Simulation summary

With DFT-r2SCAN, we obtain for the a-Al0.5Ga0.5O1.09N0.27/4H-SiC interface (remark: a learned potential made the glass) an insulator density of 3.874 g/cm3 and an insulator's high-frequency relative permittivity ε_∞ of 3.257.